Simulation summary

interface of InGaAs (81.25% In) with indium phosphide, strained to InP (001) / HSE06 + spin-orbit coupling / electron barrier from the first layer into the second: 0.429 eV / hole barrier from the first layer into the second: 0.534 eV / calculated first layer's gap: 0.421 eV / calculated second layer's gap: 1.384 eV
interface of magnesium selenide with Cd0.4375Mg0.5625S0.8125Se0.1875, strained to Zn0.4375Mg0.5625Se (001) / HSE06 + spin-orbit coupling / electron barrier from the first layer into the second: -0.604 eV / hole barrier from the first layer into the second: 0.103 eV / calculated first layer's gap: 3.54 eV / calculated second layer's gap: 3.04 eV
interface of β-(Al0.75In0.25)2O3 with β-(Al0.25Ga0.75)2O3, strained to β-Ga2O3 (−201) / a dielectric-dependent hybrid + spin-orbit coupling / electron barrier from the first layer into the second: -0.632 eV / calculated first layer's gap: 6.107 eV / calculated second layer's gap: 5.409 eV
interface of AlPSb (43.75% Sb) with MgSTe (37.5% Te), strained to InP (110) / HSE06 + spin-orbit coupling (remark: this method failed a lab check: barrier for electrons) / electron barrier from the first layer into the second: 0.268 eV
interface of AlPSb (93.75% Sb) with GaAsSb (75% Sb), strained to GaSb (001) / HSE06 + spin-orbit coupling / electron barrier from the first layer into the second: -0.708 eV / hole barrier from the first layer into the second: -0.457 eV / calculated first layer's gap: 1.49 eV / calculated second layer's gap: 0.325 eV
interface of GaAsSb (43.75% Sb) with aluminum arsenide, strained to GaAs (001) / HSE06 + spin-orbit coupling / electron barrier from the first layer into the second: -0.0899 eV / hole barrier from the first layer into the second: 1.27 eV / calculated first layer's gap: 0.794 eV / calculated second layer's gap: 1.97 eV
interface of BaHf0.75Ti0.25O3 with La0.5Y0.5ScO3, strained to PrScO3 (001) / a dielectric-dependent hybrid + spin-orbit coupling (remark: this method failed a lab check: barrier for electrons) / electron barrier from the first layer into the second: 1.80 eV
interface of silicon with germanium, strained to Ge (110) / HSE06 + spin-orbit coupling / electron barrier from the first layer into the second: 0.447 eV / hole barrier from the first layer into the second: -0.576 eV / calculated first layer's gap: 0.845 eV / calculated second layer's gap: 0.716 eV [expt.: the interface of Ge with Si (amorphous): conduction band offset = 0.5 eV (Si's edge is the higher, film, a-Si/a-Ge, from optical gaps and measured zero valence offset); the interface of Si with Ge: valence band offset = 0.2 eV (Ge's edge is the higher, (111) face, thin Ge overlayer on (111) Si, varies with sample preparation, probably not pseudomorphic, photoemission spectroscopy)]
Al0.75Ga0.25N/In0.0625Al0.1875Ga0.75N on GaN(0001) / HSE06 + spin-orbit coupling / electron barrier from the first layer into the second: -0.878 eV / calculated first layer's gap: 4.544 eV / calculated second layer's gap: 3.314 eV
GaAs/Al0.6875Ga0.3125As on In0.0625Al0.9375As(001) / HSE06 + spin-orbit coupling / electron barrier from the first layer into the second: 0.303 eV / hole barrier from the first layer into the second: 0.411 eV / calculated first layer's gap: 1.20 eV / calculated second layer's gap: 1.92 eV
interface of silicon with Si0.375Ge0.59375Sn0.03125, strained to Si0.84375Ge0.15625 (001) / HSE06 + spin-orbit coupling / electron barrier from the first layer into the second: 0.302 eV / hole barrier from the first layer into the second: -0.666 eV / calculated first layer's gap: 1.027 eV / calculated second layer's gap: 0.663 eV
interface of AlGaAs (87.5% Al) with InAlP (37.5% In), strained to AlP0.8125Sb0.1875 (001) / HSE06 + spin-orbit coupling / electron barrier from the first layer into the second: -0.052 eV / hole barrier from the first layer into the second: 0.373 eV / calculated first layer's gap: 1.876 eV / calculated second layer's gap: 2.197 eV
interface of Zn0.875Mg0.125Se0.25Te0.75 with CdMgS (87.5% Cd), strained to InP (001) / HSE06 + spin-orbit coupling / electron barrier from the first layer into the second: -0.962 eV / hole barrier from the first layer into the second: 1.36 eV / calculated first layer's gap: 1.91 eV / calculated second layer's gap: 2.31 eV
interface of AlAsSb (62.5% Sb) with aluminum antimonide, strained to GaSb (110) / HSE06 + spin-orbit coupling / electron barrier from the first layer into the second: 0.154 eV / hole barrier from the first layer into the second: -0.167 eV / calculated first layer's gap: 1.447 eV / calculated second layer's gap: 1.433 eV
interface of gallium antimonide with In0.25Al0.4375Ga0.3125As0.5625Sb0.4375, strained to GaSb (001) / HSE06 + spin-orbit coupling / electron barrier from the first layer into the second: -0.113 eV / hole barrier from the first layer into the second: 0.410 eV / calculated first layer's gap: 0.589 eV / calculated second layer's gap: 0.886 eV
interface of InAsP (93.75% P) with InGaAs (37.5% In), strained to InP (110) / HSE06 + spin-orbit coupling / electron barrier from the first layer into the second: -0.302 eV / hole barrier from the first layer into the second: -0.436 eV / calculated first layer's gap: 1.313 eV / calculated second layer's gap: 0.575 eV
interface of In0.875Al0.125As0.0625P0.9375 with indium phosphide, strained to InP (001) / HSE06 + spin-orbit coupling / electron barrier from the first layer into the second: -0.136 eV / hole barrier from the first layer into the second: 0.006 eV / calculated first layer's gap: 1.514 eV / calculated second layer's gap: 1.384 eV
interface of ZnMgS (12.5% Zn) with ZnSSe (31.25% Se), strained to Zn0.5625Cd0.4375S (001) / HSE06 + spin-orbit coupling / electron barrier from the first layer into the second: -0.346 eV / hole barrier from the first layer into the second: -1.175 eV / calculated first layer's gap: 4.296 eV / calculated second layer's gap: 2.776 eV
interface of InAlP (87.5% In) with InGaAs (87.5% In), strained to InP (001) / HSE06 + spin-orbit coupling / electron barrier from the first layer into the second: -0.628 eV / hole barrier from the first layer into the second: -0.575 eV / calculated first layer's gap: 1.573 eV / calculated second layer's gap: 0.369 eV
interface of MgZnO (18.75% Mg) with zinc oxide, strained to GaN (0001) / HSE06 + spin-orbit coupling / electron barrier from the first layer into the second: -0.246 eV / calculated first layer's gap: 2.84 eV / calculated second layer's gap: 2.46 eV
interface of Hg0.3125Zn0.4375Cd0.25S with ZnSTe (37.5% Te), strained to ZnSe (001) / HSE06 + spin-orbit coupling / electron barrier from the first layer into the second: 1.035 eV / hole barrier from the first layer into the second: -0.839 eV / calculated first layer's gap: 1.835 eV / calculated second layer's gap: 2.031 eV
interface of GaAsSb (18.75% Sb) with gallium arsenide, strained to GaAs (001) / HSE06 + spin-orbit coupling / electron barrier from the first layer into the second: 0.010 eV / hole barrier from the first layer into the second: 0.305 eV / calculated first layer's gap: 0.989 eV / calculated second layer's gap: 1.304 eV
AlP/AlAs0.5P0.5 on GaP(001) / HSE06 + spin-orbit coupling / electron barrier from the first layer into the second: 0.056 eV / hole barrier from the first layer into the second: -0.408 eV / calculated first layer's gap: 2.204 eV / calculated second layer's gap: 1.852 eV
interface of InGaAs (31.25% In) with InAlP (81.25% In), strained to In0.3125Ga0.6875As (001) / HSE06 + spin-orbit coupling / electron barrier from the first layer into the second: 0.480 eV / hole barrier from the first layer into the second: 0.559 eV / calculated first layer's gap: 0.793 eV / calculated second layer's gap: 1.832 eV